DFT results

When Pnma ZrGe(110) on Fm-3m LiBr(100) is calculated with r2SCAN+rVV10 with HSE06 band edges (remark: this method failed a lab check: a barrier's change between two metals on one substrate), the ΦBn is 2.34 eV and the ΦBp is 3.79 eV.
We ran RPBE on the (001) surface of ε1-Cu3Ge (Pmmn) and found that its Ead of O using RPBE is 1.09 eV.
We ran PET-MAD-S 1.6 (machine-learned potential) on orthorhombic V₂Nb₂Ta (Cmcm) and found that its formation energy per atom is 0.01 eV/atom.
We ran r2SCAN + SOC on free carriers (electrons) in Sc₂MgS₄ thiospinel and found that its absolute Seebeck coefficient S(T = 300 K) at doping level N = 1e+18 cm⁻³ is -452 uV/K, its absolute Seebeck coefficient S(T = 300 K) at doping level N = 1e+19 cm⁻³ is -264 uV/K, its absolute Seebeck coefficient S(T = 300 K) at doping level N = 1e+20 cm⁻³ is -135 uV/K and its absolute Seebeck coefficient S(T = 300 K) at doping level N = 1e+21 cm⁻³ is -50 uV/K.
When orthorhombic Hf₂ZrCN₂ (Imm2) is calculated with DFT (PBEsol) (remark: without LO-TO splitting), the highest phonon wavenumber at q = 0 (without LO–TO splitting) is 611 cm^-1.
We ran hybrid DFT (HSE06) on Ag2NaAsSe4 (I-4) and found that its electron effective mass m* is 0.19 m0.
When tetragonal La₄PS₃ (I4/mmm) is calculated with r2SCAN+rVV10, the modulus of elasticity in shear is 46.7 GPa, the E is 119 GPa, the Poisson ratio (ν) is 0.27, the ρ_calc is 5.49 g/cm³, the bulk modulus (K) is 85.3 GPa and the universal anisotropy index A^U is 1.7.
We ran DFT (r2SCAN) on the (010) surface of BaPd2S4 (P21/m) (ending in half a plane of PdS2 over BaPdS2) and found that its E_surf is 0.83 J/m^2.
We ran rVV10 on orthorhombic V₂WTaS₈ (Pmm2) and found that its bulk modulus is 53 GPa.
We ran DFT (r2SCAN) on Hf2FeAu (P4/mmm) and found that its modulus of elasticity in shear is 45.9 GPa, its E is 125 GPa, its Poisson ratio (ν) is 0.36, its ρ_calc is 14.3 g/cm³, its bulk modulus (K) is 148 GPa and its universal anisotropy index A^U is 0.14.
We ran rev-vdW-DF2 on a 2D form of In₂SeS (2L, θ = 180°, S atop Se) and found that its binding energy per unit area between the two layers is 0.152 J/m^2.
When monoclinic C₆H₁₆BrN (P2₁) is calculated with r2SCAN+rVV10, the hole effective mass along the b axis is 9.3 m0, the hole effective mass at 9° from [101̄] is 12 m0 and the hole effective mass at 10° from [101] is 15 m0.
We ran phonons at Γ and the response to a field (r2SCAN+rVV10) on orthorhombic Ag₂GeTe₂Se (Cmc2₁) (temperature: 600, bands: hse06, carriers: holes, doping: 19) and found that its relative permittivity εr (static, AMSET input) is 15.9 and its effective polar phonon energy is 19 meV.
When cubic NpCs₂Br₆ (Fm3̄m) is calculated with r2SCAN+rVV10, the average frequency weighted by the Cs partial VDOS is 47 cm^-1, the average frequency weighted by the Np partial VDOS is 108 cm^-1 and the average frequency weighted by the Br partial VDOS is 94 cm^-1.
When Ti₃Se₄(101̄0)/YZn(110) is calculated with r2SCAN+rVV10, the W_sep is 1.97 J/m^2, the d_min (film–substrate) is 2.83 Å and the Φ(Ti₃Se₄) − Φ(YZn) is 0.95 eV.
We ran TPSS on B2 ScMg and found that its atomic volume is 23.0 Å^3/atom.